BaCoNiAs2 (I-4m2) by r²SCAN -> quadrupole coupling size (Co) 19.6 MHz, highest NQR line (Co) 4.20 MHz, field gradient Vzz (Ni) -0.79 ×10²¹ V/m², field gradient's asymmetry (Ni) 0.04, quadrupole coupling size (Ni) 3.09 MHz, highest NQR line (Ni) 1.54 MHz
NbPd3Zn2 (P4/mmm), (001) surface, ending in half a plane of Zn over Pd and Zn and, on the other side, ending in half a plane of Zn over Pd and Nb by r²SCAN -> mean surface energy 1.72 J/m², mean tensile surface stress averaged over directions 0.7 N/m
F-43m ErAuSn (110) grown on F-43m cadmium telluride (110) by r²SCAN+rVV10 -> work of separation 1.55 J/m², shortest distance across 2.76 Å, interface dipole 0.02 eV
orthorhombic ZnMgCs2Sb2 (Ibam) by r²SCAN+rVV10 -> formation energy -0.60 eV per atom
Föppl-structure Li2O2 by r²SCAN -> mean phonon frequency (Li) 415 cm-1, mean phonon frequency (O) 392 cm-1
Sc7SbS5 (Cmcm) by r²SCAN -> states at the Fermi level 0.64 per eV per atom
orthorhombic ZrSbSe (Immm) by r²SCAN+rVV10 -> magnetic moment 0.00 μB per atom
tetragonal MoTaN(110) slab (P4/nmm), thickness t = 10.8 Å by PBEsol -> density of states within about 0.2 eV of the Fermi level 0.384 states/eV per atom
La2(SeO3)3 (Pnma), Hf on La's site by HSE06 -> transition level above valence band (+1/-1) 3.00 eV, transition level below conduction band (+1/-1) 2.05 eV, transition level above valence band (-1/-3) 3.98 eV, transition level below conduction band (-1/-3) 1.08 eV
trigonal Hg2Cd4Se3Te3 (P3m1), Au_Hg (next to 1 Se and 3 Te), substituted fraction x = 1/6 by HSE06 -> theoretical widest gap near the Fermi level 0.203 eV, theoretical gap between filled and empty levels 0.000 eV
Zn2V3O8 (P63mc) by r²SCAN+U -> site moments (V) 0.81 μB
orthorhombic Pb4GeTe5 (Immm) by HSE06 -> theoretical band gap 0.94 eV
cubic Ga3Na4Ge3O12Br (P-43n) by r²SCAN -> nearest neighbours (Ge–O) 1.75 Å, nearest neighbours (Ga–O) 1.83 Å, nearest neighbours (Na–O) 2.29 Å, nearest neighbours (Na–Br) 2.81 Å
gamma-GaSe (R3m), V_Ga, Wyckoff position 3a (0, 0, 0.1) by HSE06 (remark: further charges may be stable) -> transition level above valence band (0/-1) 0.06 eV, transition level below conduction band (0/-1) 1.77 eV, transition level above valence band (-1/-2) 1.59 eV, transition level below conduction band (-1/-2) 0.24 eV, transition level above valence band (-2/-3) 1.60 eV, transition level below conduction band (-2/-3) 0.23 eV
MnSn6 (Cmcm) by PBEsol -> density of states within about 0.4 eV of the Fermi level 0.623 states/eV per atom, spin polarisation near the Fermi level -14.83 %, largest spin moment on one atom 3.214 μB
SrPtGa3 (I4mm) by PET-OMAD-S (machine-learned potential) -> lowest optical phonon at the zone centre (negative if imaginary) 76.16 cm⁻¹
cubic RhSi2 (Fm-3m) by PBEsol (remark: doubtful: two programs disagree under PBEsol) -> electron-phonon coupling constant λ 0.737
Ti3InH (Pm-3m) by r²SCAN -> field gradient Vzz (Ti) -2.79 ×10²¹ V/m², field gradient's asymmetry (Ti) 0.24, quadrupole coupling size (Ti) 16.7 MHz, highest NQR line (Ti) 3.55 MHz, field gradient Vzz (In) 0.14 ×10²¹ V/m², field gradient's asymmetry (In) 0.00
double perovskite WZnCa2O6 by r²SCAN+U -> theoretical least direct gap 3.64 eV
tetragonal Mn2HfNa2As2O2 (I4/mmm) by r²SCAN -> magnetic moment 0.00 μB per atom
rhombohedral TaNSe (R-3m) by r²SCAN+rVV10 (remark: may be too low, without LO-TO splitting) -> highest phonon frequency 702 cm-1
rhombohedral BiLa3Na4S8 (R-3m) by r²SCAN shifted to the HSE06 gap with spin–orbit coupling -> refractive index at long wavelengths 2.41, electronic permittivity 5.79, refractive index at 589 nm 2.60, birefringence at long wavelengths 0.157, birefringence at 589 nm 0.210, Abbe number 8.0
SrCaGa4O8 (Imm2) by r²SCAN (remark: signs depend on the cell's orientation) -> electrons' part of the Pockels coefficient (r51) -0.18 pm/V, electrons' part of the Pockels coefficient (r13) -0.19 pm/V, electrons' part of the Pockels coefficient (r42) -0.32 pm/V, electrons' part of the Pockels coefficient (r23) -0.32 pm/V, electrons' part of the Pockels coefficient (r33) 0.54 pm/V
tetragonal RuNi2W (P4/mmm) by r²SCAN -> field gradient Vzz (Ru) -3.78 ×10²¹ V/m², field gradient's asymmetry (Ru) 0.00, quadrupole coupling size (Ru) 42.0 MHz, highest NQR line (Ru) 12.6 MHz
trigonal CuLiNaPO4 (P3_2) by r²SCAN -> hole self-trapping energy 1.44 eV, depth of the self-trapped hole's level 2.75 eV
Cu3Au-type Pd3Mn by r²SCAN (remark: without LO-TO splitting) -> highest zone-center phonon 217 cm⁻¹
hexagonal RuY (P6_3/mmc) by PBEsol -> formation energy -0.17 eV per atom
InSnBi2 (P-4m2) by r²SCAN with the coupling to phonons -> Sommerfeld coefficient γ in r2SCAN 3.53 mJ/(mol K²)
tetragonal Pt5Ta4Ge5 (I-4) by HSE06 -> theoretical least direct gap 2.02 eV, theoretical band gap with spin-orbit coupling 1.64 eV, theoretical least direct gap with spin-orbit coupling 1.86 eV
trigonal MoW3Te4Se4 (P3m1) by r²SCAN+rVV10 and r²SCAN -> mean longitudinal polar phonon 29 meV
orthorhombic Rh8Ca3B6 (Fmmm) by r²SCAN with spin–orbit coupling (remark: The undoped crystal's own electrons and holes change the coefficient by 10 μV/K or more up to 10²¹ per cm³ at 300 K, up to 10²¹ at 600 K and up to 10²¹ at 900 K, and the second set's often at heavier doping and lower temperature too. Those values, of which some even have their sign reversed, hang on the overlap, and on giving electrons and holes the same relaxation time. r2SCAN can close a real gap) -> undoped Seebeck coefficient (c, 300 K) 7 μV/K, undoped Seebeck coefficient (c, 600 K) 13 μV/K, undoped Seebeck coefficient (c, 900 K) 16 μV/K
orthorhombic Li4YbB2O6 (Pnnm) by r²SCAN -> interband ε2 (0.5 eV) 0.40, interband ε2 (0.75 eV) 0.37, interband ε2 (1 eV) 0.51, interband ε2 (1.25 eV) 1.1, interband ε2 (1.5 eV) 0.66, interband ε2 (2 eV) 1.1